At the r²SCAN level, Na4CuAgP2 (sodium copper silver phosphide) (space group C2/m) shows a volume of 20.4 Å³/atom.

According to r²SCAN, the Cs-Hg compound Cs2Hg5 (space group C2/m) has a volume of 37.0 Å³/atom.